First-principles data

the study of adsorption in the RPA (on RPBE's orbitals and structures) predicts that a (111)-oriented surface of Zr2AlSi (space group Amm2) (sites: 2) has a RPA energy of CO bound to a single surface atom minus that at its lowest-energy other site of 0.51 eV.